Calculated properties

Sc<sub>4</sub>Ir<sub>2</sub>Pd (R-3m, #166) by DFT-r2SCAN → Sc–Ir nearest-neighbor distance 2.73 angstrom, Sc–Pd nearest-neighbor distance 2.82 angstrom
Sc<sub>3</sub>Pd<sub>4</sub>Ga<sub>2</sub> (C2/m, #12) by DFT-r2SCAN → Pd–Ga nearest-neighbor distance 2.57 angstrom, Sc–Pd nearest-neighbor distance 2.58 angstrom
LaSi10 (P63/mmc) by DFT-r2SCAN → closest Si–Si contact distance 2.37 angstrom, La–Si nearest-neighbor distance 3.16 angstrom
C<sub>9</sub>H<sub>8</sub>N<sub>2</sub>O<sub>7</sub> (Fdd2, #43) by r²SCAN+rVV10 → C–H nearest-neighbor distance 1.09 angstrom, C–O nearest-neighbor distance 1.19 angstrom, O–N nearest-neighbor distance 1.38 angstrom